- Sc3AsSe2 (space group Immm), (010) surface, ending in Sc3AsSe2 over Sc3AsSe2: r²SCAN work function 3.1 eV
- titanium molybdenum silicide (TiMo2Si) (space group P42/mmc), (001) face: r²SCAN work function 3.7 eV
- vanadium boride (V3B2) (space group P4/mbm), (100) face, V termination above B: r²SCAN work function 4.1 eV
- intermetallic TiMnPtAl (110) surface (space group F-43m), 8.5 Å film: LDA work function 4.6 eV
- antiperovskite Mn3CuN (111) surface (space group Pm-3m), Mn3Cu termination above N: r²SCAN work function 4.5 eV
- rock-salt GaTe (001) surface (space group Fm-3m), 8.7 Å film: r²SCAN work function 4.8 eV
- ytterbium palladium silicide (YbPd2Si2) (space group I4/mmm), (001) face, Si termination above 2 Pd: r²SCAN work function 4.6 eV
- tantalum cobalt boride (Ta2Co6B) (space group Fm-3m), (111) face: r²SCAN work function 4.8 eV
- intermetallic ZrFe2Co6Al3 (110) surface (space group Immm): r²SCAN work function 3.9 eV
- intermetallic La3Mg2Au3Sn (001) surface (space group Amm2), Au termination above 2 Mg: r²SCAN work function 3.5 eV
- copper aluminum sulfide (Cu2AlS3) (space group Imm2), (011) face, half a layer of Cu termination above S and Al: r²SCAN work function 6.4 eV
- Pd8Ga2Te (space group P4/mmm), (101) surface: r²SCAN work function 4.5 eV
- scandium phosphide (Sc7P3) (space group P63mc), (10-11) face, Sc termination above 2 Sc and Sc2P2: r²SCAN work function 3.0 eV
- SrPd2GaAl (space group P4/nmm), (101) surface, ending in 2 Sr over PdGa: r²SCAN work function 2.2 eV
- titanium tantalum carbide (Ti5TaC5) (space group C2/m), (001) face, Ti termination above TiC: r²SCAN work function 2.8 eV
- intermetallic Y2Ni2Al (001) surface (space group Immm), no spin: r²SCAN work function 2.4 eV